La6CrSn2S14 (space group P1) by r2SCAN → total magnetic moment per atom 0.00 μB per atom
Ac2SnI2 (space group R-3m) by r2SCAN+rVV10 → total magnetic moment per atom 0.00 μB per atom